First-principles data

MnCaF₆ (Fm3̄m, cubic) by PBEsol+U -> cell volume (Z = 4) 531.4 Å³
YPdCd4 (F-43m) by r2SCAN-L -> cell volume 519.4 Å³, number of formula units Z 4
AlGa₂In₂P₅ (Imm2, orthorhombic) by DFT-PBEsol -> cell volume (20 atoms) 442.8 Å³
InZrN₂ (P4/mmm, tetragonal) by DFT-PBE -> cell volume 51.79 Å³, number of formula units Z 1
SnLi₄Ge₃N₄O₄ (P1, triclinic) by MACE-MPA-0 (machine-learned potential) -> cell volume 190.9 Å³, number of formula units Z 1
PtK₄P₂ (R3̄m, rhombohedral) by DFT (r2SCAN) -> cell volume (hexagonal axes) 707.2 Å³, number of atoms in the cell 21
MoB (I4₁/amd, tetragonal) by DFT (LDA) -> cell volume 159.8 Å³, number of atoms in the cell 16, volume per atom 9.990 Å³
Nb₆LiO₁₂ (P1, triclinic) by DFT (r2SCAN) -> cell volume 861.1 Å³, number of formula units Z 4
InBi (Fm-3m) by DFT-PBEsol -> cell volume 238.9 Å³, number of formula units Z 4, volume per atom 29.86 Å³
dolomite MgCaC₂O₆ by DFT-PBEsol -> cell volume (hexagonal axes, Z = 3) 318.7 Å³, volume per atom 10.62 Å³
barringerite (Fe₂P) by DFT-PBE -> cell volume (Z = 3) 99.90 Å³
NbP₂ (C2/m, monoclinic) by PET-OMAD-S (machine-learned potential) -> cell volume 187.7 Å³, number of formula units Z 4
Cd6SSe5 (C2/m) by DFT (r2SCAN) -> cell volume (Z = 2) 540.5 Å³, volume per atom 22.52 Å³
α-Sn (Fd-3m) by PBE+D3 -> cell volume 283.9 Å³, number of atoms in the cell 8
Al₃Ni₂Co₂ (R3̄m, rhombohedral) by MEAM (force field) -> cell volume (hexagonal axes) 270.2 Å³, number of atoms in the cell 21, volume per atom 12.86 Å³
Zn₃PtBa (Pm3̄m, cubic) by LDA+SOC -> cell volume (5 atoms) 110.6 Å³, volume per atom 22.12 Å³
Ru₂CsP₂ (I4/mmm, tetragonal) by DFT-PBE -> cell volume 233.4 Å³, number of atoms in the cell 10
CoSO₄ (Cmcm, orthorhombic) by r2SCAN+U -> cell volume (Z = 4) 268.1 Å³
zincblende ScN (F4̄3m, cubic) by MACE-MPA-0+D3(BJ) (machine-learned potential) -> cell volume 115.2 Å³, number of atoms in the cell 8
WN2 (P-6m2) by DFT (r2SCAN) -> cell volume (3 atoms) 28.56 Å³
Ti₂ON (P6̄2m, hexagonal) by DFT (r2SCAN) -> cell volume 124.4 Å³, number of formula units Z 3, volume per atom 10.37 Å³
Na3Cl2I (P-6m2) by MACE-MPA-0+D3(BJ) (machine-learned potential) -> cell volume (6 atoms) 154.5 Å³
W3Ti (Cmmm) by MACE-MPA-0 (machine-learned potential) -> cell volume 128.8 Å³, number of atoms in the cell 8
Ga3ScO6 (R3) by SevenNet-l3i5 (machine-learned potential) -> cell volume (hexagonal axes, 30 atoms) 316.1 Å³, volume per atom 10.54 Å³